r2SCAN run on V2IrRh in #65, superlattice, 2/2 stacking finished: volume per atom = 13 Å3/atom